crystal	symmetry	method	calculated band-gap energy [eV]
elpasolite Cs2NaLuCl6	Fm-3m	DFT-HSE06	6.9